SrNiHfS3 (P21/m, no. 11) by HSE06 -> calculated E_gap 0.00 eV
ZnTi(SO4)3 (R3c, no. 161) by r2SCAN -> average Zn vibrational frequency ωav 161 cm-1, average Ti vibrational frequency ωav 325 cm-1, average S vibrational frequency ωav 686 cm-1, average O vibrational frequency ωav 509 cm-1
Ba3Hg10In (Immm, no. 71) by r2SCAN -> real relative permittivity (n² − k²) at 633 nm -9.5, Im(ε) at 633 nm 18
lead oxalate (C2/c, no. 15), ε_biax = +1.6% in the (010) plane by vdW-DF2 -> calculated E_gap 2.97 eV
Ba6SrCuSn8O24 (Cm, no. 8) by r2SCANh -> calculated E_gap 2.30 eV
W7Ag (C2/m, no. 12) by PBEsol -> wavenumber of the lowest-lying optical phonon at the Brillouin zone centre (negative if imaginary) 66.54 cm-1, EPC constant λ 0.336, electronic mean free path ℓ at 300 K 8.506 nm
C7H8BrNO2 (P21/c, no. 14) by r2SCAN+rVV10 -> electron band mass 3.10 m₀
AuSbOSe (P21, no. 4) by r2SCAN shifted to the HSE06 gap -> calculated excess of the optical onset over the energy gap 0.25 eV, direct absorption onset at α = 10 μm⁻¹ 3.00 eV, direct optical absorption coefficient α at λ = 589 nm 0.00 per μm, ideal solar cell efficiency for a 0.5 μm thick absorber with direct absorption only 8.5 %
Nb3B4 (Immm, no. 71) by r2SCAN -> average Nb vibrational frequency ωav 231 cm-1, average B vibrational frequency ωav 583 cm-1
CaMgSn (Pnma, no. 62) by r2SCAN -> light transmittance τv of a layer of thickness 10 nm under daylight illumination 12 %, Q_LSP (−ε′/ε″) at 633 nm 0.00, R at 633 nm 54 %, difference in %R between polarizations (λ = 633 nm) 5 points, imaginary part of the interband dielectric function averaged over 800–2500 nm 3.3, mean absorption cross section per unit volume of a small sphere in water at wavelengths from 700 to 1350 nm 1.02 μm² per μm³
La5Pb3 (P63/mcm, no. 193) by r2SCAN -> Vzz at the Pb nucleus 17.9 ×10²¹ V/m², (Vxx − Vyy)/Vzz at the Pb site 0.34
Gd6BiO12 (R-3, no. 148) by r2SCAN -> second-order elastic constant C15 -12.5 GPa
GeSiO4 (P-421m, no. 113) by PBE0@PBE -> calculated E_gap 5.86 eV
Ti8FeNi3 (P4/mmm, no. 123) by r2SCAN -> real relative permittivity (n² − k²) at 633 nm 0.50, Im(ε) at 633 nm 26
BaAuBi (I41md, no. 109) by r2SCAN+rVV10 -> Vzz at the Ba nucleus 3.36 ×10²¹ V/m², (Vxx − Vyy)/Vzz at the Ba site 0.95, magnitude of e²qQ/h at the Ba site 19.2 MHz, Ba NQR frequency ν_NQR (highest line) 10.9 MHz, Vzz at the Bi nucleus -57.7 ×10²¹ V/m², (Vxx − Vyy)/Vzz at the Bi site 0.20
La2FeCuN (P4/mmm, no. 123) by r2SCAN+SOC -> m_orb(Fe) for M ∥ c 0.054 μ_B
Ag3InO6 (C2/m, no. 12) by r2SCAN -> shear modulus μ 29 GPa, Young's modulus (Y) 80 GPa
NaBrF6 (R-3m, no. 166) by PET-MAD-S 1.6 (machine-learned potential) -> formation enthalpy -1.51 eV/atom
Li6NI3 (I4/m, no. 87) by r2SCAN -> me* (∥ ab) 0.39 m₀, me* along c 0.29 m₀
fcc strontium(110), a half layer of Sr termination above Sr by r2SCAN -> outward relaxation of surface Sr atoms relative to the slab center -0.18 angstrom
anti-NiAs-type chromium monohydride by HSEsol -> rigidity modulus μ of the isotropic aggregate 79.7 GPa, Young's modulus of a randomly oriented polycrystal 189 GPa, isotropic Poisson ratio ν 0.184, single-crystal elastic constant C11 220 GPa, single-crystal elastic constant C12 46.8 GPa, single-crystal elastic constant C13 46.7 GPa
MgMnB2O5 (P-1, no. 2) by r2SCAN+U (remark: without LO-TO splitting) -> highest optical phonon frequency at Γ 1467 cm-1
CaPbTeO6 (P312, no. 149), lattice parameters set to SrPbTeO6 values by r2SCAN -> electron band mass 0.42 m₀
Nb4Ag3 (P6/mmm, no. 191) by r2SCAN -> wavenumber of the lowest-lying optical phonon at the Brillouin zone centre (negative if imaginary) 84.43 cm-1
LaRhAl3 (I4mm, no. 107) by r2SCAN -> second-order elastic constant C11 144 GPa, second-order elastic constant C12 47.0 GPa, second-order elastic constant C13 75.4 GPa, second-order elastic constant C33 150 GPa, second-order elastic constant C44 39.0 GPa, second-order elastic constant C66 34.5 GPa
PdB2O4 (I-42d, no. 122), point defect V(B), 8d: 1.0, 0.25, 0.12 by r2SCAN with HSE06 band edges -> unpaired-spin count for q = 0 3, unpaired-spin count for q = -1 2, unpaired-spin count for q = -2 1
FeB-type MnB (Pnma) by r2SCAN -> wavenumber shift per unit pressure of the highest-lying mode 3.6 cm-1/GPa, mode Grüneisen parameter γ(ω_max) 1.26, min. Grüneisen γ (modes ≥ 50 cm-1) 1.26, B0 268 GPa
Zn5S4Te (I-4m2, no. 119) by rev-vdW-DF2 -> hole effective mass mh* harmonically averaged over directions 0.470 m₀, polycrystalline shear modulus in the Voigt-Reuss-Hill approximation 28.37 GPa, E_VRH 74.40 GPa, single-crystal elastic constant C11 113.8 GPa, single-crystal elastic constant C12 32.05 GPa
BaPbZr2O6 (Pmm2) by SevenNet-l3i5 (machine-learned potential) -> wavenumber of the lowest-lying optical phonon at the Brillouin zone centre (negative if imaginary) 47.90 cm-1
Sm3OsO7(001) (Cmcm, no. 63), 2 O termination above SmOs, from the bulk band edges by r2SCAN (remark: 4f levels left out) -> E_vac − E_VBM 5.31 eV
Rb2Li2ThTe4 (C2/m) by r2SCAN+rVV10 -> bulk modulus B0 25 GPa
CH3N4NaO2 (P21/c, no. 14) by HSE06 -> calculated E_gap 5.28 eV